formula & space group & theory & hull distance [meV atom⁻¹] & crystal binding energy relative to isolated atoms [eV atom⁻¹] & density of states at the Fermi energy [per eV per atom] & γ$_{bare}$ [mJ/(mol K²)] & density [g/cm³] \\
\hline
Mg$_{15}$Mn & P$\bar{6}$m2, #187 & r2SCAN meta-GGA & 22 & 1.78 & 0.38 & 14.2 & 1.98 \\
K$_{2}$Ce$_{2}$InS$_{6}$ & C2/m, #12 & r2SCAN+rVV10 & 72 & 4.58 & 0.94 & 24.3 & 3.56 \\